First-principles data

Task: estimate the hybrid DFT (HSE06) result for InGa2P2Sb (space group Imm2) (-1.5% uniaxial strain along [010]).
Answer: maximum first-shell Ga–neighbour separation r_max 2.589 Å and mean transverse normal strain 0.359 %

Task: estimate the hybrid DFT (HSE06) result for ordered Sc0.5Ga0.5N (space group P2/m) (+2.4% biaxial strain in the (100) plane).
Answer: maximum first-shell Ga–neighbour separation r_max 2.248 Å and relative change in the (100) interplanar spacing -1.519 %